DFT results

With r2SCAN, we obtain for Sc$_3$PSe$_2$ (space group C2/m, #12) a B$_0$ of 90 GPa.

With SevenNet-l3i5 (machine-learned potential), we obtain for ordered WTiGe$_{1.5}$Si$_{2.5}$ (space group P4mm, #99) an average volume per atom of 14.5 Å^3/atom.

Calculations on YNi$_4$In (space group F$\bar{4}$3m, #216) with r2SCAN yield a n(Y 4d) per atom summed over filled states of 2.5, a centroid of the occupied Y 4d PDOS (E$_F$ = 0) of -2.90 eV, a n(Ni 3d) per atom summed over filled states of 8.9, a centroid of the occupied Ni 3d PDOS (E$_F$ = 0) of -1.83 eV, a n(In 5s) per atom summed over filled states of 1.2 and a centroid of the occupied In 5s PDOS (E$_F$ = 0) of -6.58 eV.

With MACE-MPA-0 (machine-learned potential), we obtain for Na$_7$BiO$_6$ (space group R3, #146) a modulus of rigidity (Hill average) of 23.93 GPa, a Hill-averaged Young's modulus of 62.80 GPa, an elastic constant C$_{11}$ of 90.83 GPa, an elastic constant C$_{12}$ of 50.26 GPa, an elastic constant C$_{13}$ of 37.04 GPa and an elastic constant C$_{33}$ of 76.57 GPa.